crystal; symmetry; method; result
Si(SO4)2; P-3; r2SCAN+D4; "conventional cell volume (11 atoms) 122.7 Å³; volume per atom 11.15 Å³"
HfSeTe; P3m1; PBE+D3(BJ); cell volume V (Z = 1) 79.41 Å³